First-principles data

We ran r2SCAN on the Y-Ru-Ga compound Y2RuGa6 (P-3m1) and found that its CIELAB lightness is 79, its CIELAB a* (+ red, − green) is 1, its yellowness (b*) is -1 and its CIELAB chroma is 1.
When the Mg-Pt-In compound Mg2PtIn (P4/mmm) is calculated with r2SCAN, the CIELAB lightness is 89, the CIELAB a* (+ red, − green) is 2, the yellowness (b*) is 7 and the CIELAB chroma is 7.
When Y2Au4Ga3Ge (P-4m2) is calculated with r2SCAN, the CIELAB lightness is 79, the CIELAB a* (+ red, − green) is 2, the yellowness (b*) is 6 and the CIELAB chroma is 7.
When the barium niobium ruthenium arsenide BaNbRuAs2 (I-4m2) is calculated with r2SCAN, the CIELAB lightness is 69, the CIELAB a* (+ red, − green) is 2, the yellowness (b*) is -3 and the CIELAB chroma is 4.
We ran r2SCAN on the Pt-Cu-Au compound Pt2CuAu (C2/m) and found that its CIELAB lightness is 84, its CIELAB a* (+ red, − green) is 0.00, its yellowness (b*) is 5 and its CIELAB chroma is 5.
We ran r2SCAN on the Ca-Pd-Al compound Ca2Pd2Al (Immm) and found that its CIELAB lightness is 82, its CIELAB a* (+ red, − green) is -3, its yellowness (b*) is 10 and its CIELAB chroma is 10.
When the Hf-Ti-Pd-Cu compound HfTiPdCu (P4mm) is calculated with r2SCAN, the CIELAB lightness is 80, the CIELAB a* (+ red, − green) is -6, the yellowness (b*) is 2 and the CIELAB chroma is 6.
When Cu8Ge3 (C2/m) is calculated with r2SCAN, the CIELAB lightness is 86, the CIELAB a* (+ red, − green) is 2, the yellowness (b*) is 9 and the CIELAB chroma is 9.
When the titanium vanadium gallium nitride TiVGaN (P-3m1) is calculated with r2SCAN, the CIELAB lightness is 78, the CIELAB a* (+ red, − green) is 2, the yellowness (b*) is 3 and the CIELAB chroma is 4.
When the Ta-W compound TaW (Cmmm) is calculated with r2SCAN, the CIELAB lightness is 79, the CIELAB a* (+ red, − green) is 1, the yellowness (b*) is 3 and the CIELAB chroma is 3.
We ran r2SCAN on the Nb-Mn-Pt compound NbMnPt6 (P4/mmm) and found that its CIELAB lightness is 83, its CIELAB a* (+ red, − green) is -1, its yellowness (b*) is 0.00 and its CIELAB chroma is 1.
When the Mg-Pd-Ga compound Mg3Pd3Ga (R-3m) is calculated with r2SCAN, the CIELAB lightness is 87, the CIELAB a* (+ red, − green) is -1, the yellowness (b*) is 23 and the CIELAB chroma is 23.
We ran r2SCAN on the lanthanum palladium germanide La2PdGe (Amm2) and found that its CIELAB lightness is 74, its CIELAB a* (+ red, − green) is 1, its yellowness (b*) is 5 and its CIELAB chroma is 5.
We ran r2SCAN on Zr8CO3 (C2/m) and found that its CIELAB lightness is 75, its CIELAB a* (+ red, − green) is 0.00, its yellowness (b*) is 5 and its CIELAB chroma is 5.
We ran r2SCAN on ScZnGaGe (Pmmm) and found that its CIELAB lightness is 85, its CIELAB a* (+ red, − green) is 0.00, its yellowness (b*) is 1 and its CIELAB chroma is 1.
When HfZr5Si4 (P4/m) is calculated with r2SCAN, the CIELAB lightness is 75, the CIELAB a* (+ red, − green) is 0.00, the yellowness (b*) is 5 and the CIELAB chroma is 5.